Calculated properties

r²SCAN+rVV10 predicts that C8H10O3 (P21) has an energy above hull (E_hull) of 221 meV per atom, a cohesive energy of 4.75 eV/atom and a crystal density of 1.43 g/cm³.
r²SCAN predicts that Na2PbNpF8 (Pmmm) has an atomic volume of 14.8 Å³/atom.
revTPSS predicts that Ca3Mg2Al4Si4P2 (C2/m) has a crystal density of 2.36 g/cm³.
r²SCAN predicts that LaCoCu (P21/c) has a N(EF) of 0.73 per eV per atom.